Computed values

We ran DFT (r2SCAN) on PtS (P4_2/mmc) and found that its mean linear thermal expansion (1300 K) is 5.1 ppm/K.

We ran MACE-MPA-0+D3(BJ) (machine-learned potential) on BiScCa2O6 (R-3) and found that its lowest optical phonon at the zone centre (negative if imaginary) is -32.59 cm⁻¹.

We ran DFT (r2SCAN) on W2NbTa3C3 (P3m1) and found that its formation energy is -0.50 eV per atom.

We ran DFT (r2SCAN) on InScPb2S5 (Cmc2_1) and found that its electrons per atom (filled shells, Pb 6s) is 1.9, its band centre from the valence band top (filled shells, Pb 6s) is -6.88 eV, its electrons per atom (filled shells, Pb 6p) is 1.4, its electrons per atom (filled shells, Sc 3d) is 1.5, its electrons per atom (filled shells, In 5s) is 0.9 and its band centre from the valence band top (filled shells, In 5s) is -6.57 eV.

We ran r2SCAN+rVV10 on HfGeTe4 (Cmc2_1) (calculated at 300 K) and found that its lattice thermal conductivity (a) is 6.4 W/(m K), its lattice thermal conductivity (b) is 0.96 W/(m K) and its lattice thermal conductivity (c) is 2.5 W/(m K).

We ran DFT (r2SCAN) on Mn2HF3 (P21/c) and found that its bulk modulus is 75 GPa.

Experimentally, AlCuTe2 (I-42d) has a = 5.976, c = 11.8 Å (chalcopyrite, 298 K). When chalcopyrite AlCuTe2 is calculated with AM05, the lattice constant a is 6.017 Å and the lattice constant c is 11.967 Å.

We ran hybrid DFT (HSE06) on Rh2CuO4 (I4_1/amd) and found that its calculated least direct gap is 1.56 eV, its density is 7.36 g/cm³ and its energy above competing phases is -16 meV/atom.

When a (110)-oriented ZnBaGeSe4 surface (Ama2) (outermost layer 2 Se, subsurface BaZnGe, from the bulk band edges) is calculated with r2SCAN+rVV10, the surface electron affinity is 4.25 eV.

We ran DFT (r2SCAN) on Ba2Pt2ZnIn (P-4m2) and found that its net magnetic moment is 0.00 μB per atom.

We ran DFT-LDA on PdMg (Pnma) and found that its density is 7.07 g/cm³, its energy above competing phases is 106 meV/atom and its states at Fermi level is 0.32 per eV per atom.

We ran DFT (PBEsol) on Au3Co3Fe (Cm) (uniaxially strained by +1.5% along [100]) and found that its longest distance from Au to its first shell of neighbours is 2.929 Å and its mean transverse strain is -0.592 %.

We ran r2SCAN+U+rVV10 on MnMgCl6 (C2) and found that its hole mass (at 5° from [101]) is 1.3 m_e, its hole mass (along b) is 4.1 m_e and its hole mass (at 5° from [10−1]) is 8.4 m_e.

We ran r2SCAN with HSE06 band edges on the point defect H_i in zircon-type ScPO4 (I4_1/amd) and found that its transition level above valence band (+1/-1) is 4.81 eV and its transition level below conduction band (+1/-1) is 1.89 eV.

When electrons in the conduction band of WO3 (Cmcm) is calculated with HSE06 with spin–orbit coupling, the Seebeck coefficient at 900 K (doping 1e+18 per cm³) is -664 μV/K, the Seebeck coefficient at 900 K (doping 1e+19 per cm³) is -467 μV/K, the Seebeck coefficient at 900 K (doping 1e+20 per cm³) is -279 μV/K and the Seebeck coefficient at 900 K (doping 1e+21 per cm³) is -108 μV/K.

When NiRuW2 (Pmm2) is calculated with DFT (PBEsol), the lowest optical phonon at the zone centre (negative if imaginary) is 82.56 cm⁻¹.